[DFT-r2SCAN] Ca2ZrPt7P3 in I-4m2: EFG tensor eigenvalue Vzz for Ca = -0.60 ×10²¹ V/m², (Vxx − Vyy)/Vzz at the Ca site = 0.11, size of the Ca NMR quadrupolar coupling CQ = 0.587 MHz, Ca NQR frequency ν_NQR (highest line) = 0.126 MHz, EFG tensor eigenvalue Vzz for Zr = -0.35 ×10²¹ V/m², (Vxx − Vyy)/Vzz at the Zr site = 0.00
[DFT-r2SCAN] PdLaSiN in #129: EFG tensor eigenvalue Vzz for La = -11.5 ×10²¹ V/m², (Vxx − Vyy)/Vzz at the La site = 0.00, size of the La NMR quadrupolar coupling CQ = 57.2 MHz, La NQR frequency ν_NQR (highest line) = 12.3 MHz, EFG tensor eigenvalue Vzz for Si = -2.86 ×10²¹ V/m², (Vxx − Vyy)/Vzz at the Si site = 0.00
[DFT-r2SCAN] BaLa5In6 in P2/m: EFG tensor eigenvalue Vzz for Ba = -6.14 ×10²¹ V/m², (Vxx − Vyy)/Vzz at the Ba site = 0.76, size of the Ba NMR quadrupolar coupling CQ = 35.0 MHz, Ba NQR frequency ν_NQR (highest line) = 19.2 MHz
[DFT-r2SCAN] AgLa3SiSe7 in #173: EFG tensor eigenvalue Vzz for Ag = 15.3 ×10²¹ V/m², (Vxx − Vyy)/Vzz at the Ag site = 0.00, EFG tensor eigenvalue Vzz for La = -6.71 ×10²¹ V/m², (Vxx − Vyy)/Vzz at the La site = 0.83, size of the La NMR quadrupolar coupling CQ = 33.4 MHz, La NQR frequency ν_NQR (highest line) = 6.64 MHz
[DFT-r2SCAN] GdSr2O4 in #55: EFG tensor eigenvalue Vzz for Sr = -5.58 ×10²¹ V/m², (Vxx − Vyy)/Vzz at the Sr site = 0.02, size of the Sr NMR quadrupolar coupling CQ = 41.2 MHz, Sr NQR frequency ν_NQR (highest line) = 6.86 MHz, EFG tensor eigenvalue Vzz for Gd = 15.6 ×10²¹ V/m², (Vxx − Vyy)/Vzz at the Gd site = 0.78
[r2SCAN+U] RbCeNiF6 in P-31c: EFG tensor eigenvalue Vzz for Rb = -2.03 ×10²¹ V/m², (Vxx − Vyy)/Vzz at the Rb site = 0.00, size of the Rb NMR quadrupolar coupling CQ = 6.54 MHz, Rb NQR frequency ν_NQR (highest line) = 3.27 MHz, EFG tensor eigenvalue Vzz for Ni = 0.166 ×10²¹ V/m², (Vxx − Vyy)/Vzz at the Ni site = 0.00
[DFT-r2SCAN] stranskiite (CuZn2As2O8): EFG tensor eigenvalue Vzz for Cu = -9.01 ×10²¹ V/m², (Vxx − Vyy)/Vzz at the Cu site = 0.18, size of the Cu NMR quadrupolar coupling CQ = 47.9 MHz, Cu NQR frequency ν_NQR (highest line) = 24.1 MHz, EFG tensor eigenvalue Vzz for Zn = -3.18 ×10²¹ V/m², (Vxx − Vyy)/Vzz at the Zn site = 0.77
[r2SCAN+rVV10] AuSCl5 in #14: EFG tensor eigenvalue Vzz for S = -22.1 ×10²¹ V/m², (Vxx − Vyy)/Vzz at the S site = 0.50, size of the S NMR quadrupolar coupling CQ = 37.0 MHz, S NQR frequency ν_NQR (highest line) = 19.3 MHz
[DFT-r2SCAN] Sn2CuPt9 in #123: EFG tensor eigenvalue Vzz for Sn = 0.59 ×10²¹ V/m², (Vxx − Vyy)/Vzz at the Sn site = 0.00
[DFT-r2SCAN] AlGa4Rh5 in #123: EFG tensor eigenvalue Vzz for Al = 0.31 ×10²¹ V/m², (Vxx − Vyy)/Vzz at the Al site = 0.00, size of the Al NMR quadrupolar coupling CQ = 1.10 MHz, Al NQR frequency ν_NQR (highest line) = 0.330 MHz
[DFT-r2SCAN] Nb2SiC in #194: EFG tensor eigenvalue Vzz for Nb = 0.19 ×10²¹ V/m², (Vxx − Vyy)/Vzz at the Nb site = 0.00, size of the Nb NMR quadrupolar coupling CQ = 1.43 MHz, Nb NQR frequency ν_NQR (highest line) = 0.239 MHz, EFG tensor eigenvalue Vzz for Si = -5.18 ×10²¹ V/m², (Vxx − Vyy)/Vzz at the Si site = 0.00
[DFT-r2SCAN] Pd9Fe2V in #123: EFG tensor eigenvalue Vzz for V = -1.77 ×10²¹ V/m², (Vxx − Vyy)/Vzz at the V site = 0.00, size of the V NMR quadrupolar coupling CQ = 2.23 MHz, V NQR frequency ν_NQR (highest line) = 0.477 MHz, EFG tensor eigenvalue Vzz for Fe = 0.49 ×10²¹ V/m², (Vxx − Vyy)/Vzz at the Fe site = 0.00
[DFT-r2SCAN] Rh2MnSr2 in #71: EFG tensor eigenvalue Vzz for Sr = -6.40 ×10²¹ V/m², (Vxx − Vyy)/Vzz at the Sr site = 0.51, size of the Sr NMR quadrupolar coupling CQ = 47.2 MHz, Sr NQR frequency ν_NQR (highest line) = 7.70 MHz, EFG tensor eigenvalue Vzz for Mn = 8.29 ×10²¹ V/m², (Vxx − Vyy)/Vzz at the Mn site = 0.62
[r2SCAN+rVV10] Ho5Sb3 in #193: EFG tensor eigenvalue Vzz for Sb = 6.65 ×10²¹ V/m², (Vxx − Vyy)/Vzz at the Sb site = 0.22, size of the Sb NMR quadrupolar coupling CQ = 87.4 MHz, Sb NQR frequency ν_NQR (highest line) = 26.0 MHz
[r2SCAN+U] RbCe2Cl6 in C2/c: EFG tensor eigenvalue Vzz for Rb = -4.57 ×10²¹ V/m², (Vxx − Vyy)/Vzz at the Rb site = 0.33, size of the Rb NMR quadrupolar coupling CQ = 14.8 MHz, Rb NQR frequency ν_NQR (highest line) = 7.52 MHz
[DFT-r2SCAN] Sn3CuCe5 in #193: EFG tensor eigenvalue Vzz for Cu = -0.87 ×10²¹ V/m², (Vxx − Vyy)/Vzz at the Cu site = 0.00, size of the Cu NMR quadrupolar coupling CQ = 4.63 MHz, Cu NQR frequency ν_NQR (highest line) = 2.31 MHz, EFG tensor eigenvalue Vzz for Sn = -5.82 ×10²¹ V/m², (Vxx − Vyy)/Vzz at the Sn site = 0.36